Task: estimate the GAM result for TiTa2Ru (I4/mmm, No. 139).
Answer: cell volume V 265.2 Å³ and number of atoms in the cell 16

Task: estimate the r2SCAN meta-GGA result for Tl4MnSnF12 (R-3m).
Answer: unit cell volume (hexagonal axes) 937.9 Å³ and number of formula units Z 3

Task: estimate the DFT-LDA result for HgZn3S4 (P-43m).
Answer: unit cell volume 160.6 Å³ and number of formula units Z 1

Task: estimate the optB88-vdW result for TiSSe (P2/m).
Answer: unit cell volume (6 atoms) 124.7 Å³